First-principles data

r2SCAN with HSE06 band edges predicts that a Zn-on-Ga antisite (Zn_Ga) in defect chalcopyrite ZnGa₂S₄ in I4̄, tetragonal (Wyckoff position 2b at (0, 0, 0.5), most favourable chemical potential limit for the defect) (remark: further charges may be stable) has a defect formation enthalpy with the Fermi energy at midgap of 0.27 eV.
r2SCAN+rVV10 with HSE06 band edges gives a H interstitial defect (Hᵢ) in ordered In₀.₅Al₀.₅Sb in R3m, rhombohedral (in the growth regime where the defect forms most readily) a defect formation enthalpy with the Fermi energy at midgap of 1.60 eV.
r2SCAN with HSE06 band edges predicts that a Li-for-Sr substitution (Li_Sr) in SrGa₂Si₂O₈ in P2₁/c, monoclinic (in the growth regime where the defect forms most readily) (remark: further charges may be stable) has a defect formation enthalpy with the Fermi energy at midgap of 1.39 eV.
r2SCAN with HSE06 band edges predicts that a F-for-O substitution (F_O) in SrAl₂Sb₂O₇ in R32, rhombohedral (Wyckoff position 3b at (0, 0, 0.5), most favourable chemical potential limit for the defect) (remark: further charges may be stable) has a defect formation enthalpy with the Fermi energy at midgap of 1.09 eV.
r2SCAN with HSE06 band edges gives a Sn-for-Bi substitution (Sn_Bi) in Bi₁₂GeO₂₀ in I23, cubic (in the growth regime where the defect forms most readily) a defect formation enthalpy with the Fermi energy at midgap of 1.33 eV.
r2SCAN with HSE06 band edges gives a Pb-for-Bi substitution (Pb_Bi) in AgBiS₂ in R3̄m, rhombohedral (in the growth regime where the defect forms most readily) a defect formation enthalpy with the Fermi energy at midgap of -0.05 eV.
r2SCAN with HSE06 band edges predicts that a Mg-for-Cu substitution (Mg_Cu) in Cu₂CdGeSe₄ in Pmn2₁, orthorhombic (in the growth regime where the defect forms most readily) has a defect formation enthalpy with the Fermi energy at midgap of 0.41 eV.
r2SCAN+rVV10 with HSE06 band edges gives a Zn-on-Ga antisite (Zn_Ga) in AgZnGaTe₃ in Cm, monoclinic (in the growth regime where the defect forms most readily) a defect formation enthalpy with the Fermi energy at midgap of -0.14 eV.
r2SCAN+rVV10 with HSE06 band edges gives interstitial S (Sᵢ) in 2H-MoS₂ in P6₃/mmc, hexagonal (in the growth regime where the defect forms most readily) (remark: further charges may be stable) a defect formation enthalpy with the Fermi energy at midgap of 3.03 eV.
r2SCAN with HSE06 band edges gives C on Ge's site in Al6Ge5 in R-3c (site 12c at 0 0 0.14, in the growth that favours it most) a defect formation enthalpy with the Fermi energy at midgap of 1.90 eV.
r2SCAN with HSE06 band edges gives O vacancy in La2SiO5 in C2/c (site 4e at 0 0.25 0.25, in the growth that favours it most) (remark: further charges may be stable) a defect formation enthalpy with the Fermi energy at midgap of -0.54 eV.
r2SCAN with HSE06 band edges predicts that a N-for-O substitution (N_O) in BiSc(BO₃)₂ in R3̄, rhombohedral (in the growth regime where the defect forms most readily) has a defect formation enthalpy with the Fermi energy at midgap of 2.56 eV.
r2SCAN with HSE06 band edges predicts that B on Si's site in SiO2 in C2221 (in the growth that favours it most) (remark: further charges may be stable) has a defect formation enthalpy with the Fermi energy at midgap of 0.91 eV.
r2SCAN with HSE06 band edges predicts that a La-for-Sr substitution (La_Sr) in SrSnSi₃O₉ in P6̄c2, hexagonal (in the growth regime where the defect forms most readily) (remark: further charges may be stable) has a defect formation enthalpy with the Fermi energy at midgap of 0.03 eV.
r2SCAN+rVV10 with HSE06 band edges gives Sb on Se's site in Rb4Th2(P2Se6)3 in P-1 (site 2i at 0.11 0.27 0.83, in the growth that favours it most) a defect formation enthalpy with the Fermi energy at midgap of 1.83 eV.
r2SCAN+rVV10 with HSE06 band edges predicts that a Se-on-S antisite (Se_S) in As₂SeS₂ in P2₁/c, monoclinic (crystallographic site 4e at (0.06, 0.7, 0.6), synthesis conditions most favoring the defect) has a defect formation enthalpy with the Fermi energy at midgap of -0.02 eV.
r2SCAN with HSE06 band edges predicts that a Na-for-Ca substitution (Na_Ca) in Ca₄P₆O₁₉ in P1̄, triclinic (Wyckoff 2i, x = 0.19, y = 0.01, z = 0.63, growth conditions giving the defect its lowest formation energy) (remark: further charges may be stable) has a defect formation enthalpy with the Fermi energy at midgap of -0.69 eV.
r2SCAN+rVV10 with HSE06 band edges gives an In-on-Ba antisite (In_Ba) in Ba₃InSe₄Br in I4/mcm, tetragonal (Wyckoff position 8h (0.15, 0.65, 0), at the chemical potential limit most favourable to the defect) (remark: further charges may be stable) a defect formation enthalpy with the Fermi energy at midgap of 0.48 eV.
r2SCAN with HSE06 band edges gives a N-for-O substitution (N_O) in ordered In₁.₅Al₀.₅O₃ in R3̄, rhombohedral (Wyckoff position 18f (0.02, 0.2, 0.4), at the chemical potential limit most favorable to the defect) a defect formation enthalpy with the Fermi energy at midgap of 3.04 eV.
r2SCAN+rVV10 with HSE06 band edges predicts that a vacant O site (Va_O) in C₉H₈O₄S in P1̄, triclinic (2i site at (0.24, 0.61, 0.89), in equilibrium with the host's decomposition products) has a defect formation enthalpy with the Fermi energy at midgap of 0.91 eV.
r2SCAN+rVV10 with HSE06 band edges gives interstitial As in SrMg2As2 in P-3m1 (in the growth that favours it most) (remark: further charges may be stable) a defect formation enthalpy with the Fermi energy at midgap of 2.84 eV.
r2SCAN+rVV10 with HSE06 band edges predicts that a H interstitial defect (Hᵢ) in ordered MgTe₀.₅Se₀.₅ in Cm, monoclinic (in the growth regime where the defect forms most readily) has a defect formation enthalpy with the Fermi energy at midgap of 1.71 eV.
r2SCAN+rVV10 with HSE06 band edges predicts that an Ag-for-Cd substitution (Ag_Cd) in wurtzite CdTe (in the growth regime where the defect forms most readily) has a defect formation enthalpy with the Fermi energy at midgap of 0.26 eV.
r2SCAN with HSE06 band edges predicts that Zr on In's site in ZnInGaO4 in R3m (in the growth that favours it most) (remark: further charges may be stable) has a defect formation enthalpy with the Fermi energy at midgap of -0.82 eV.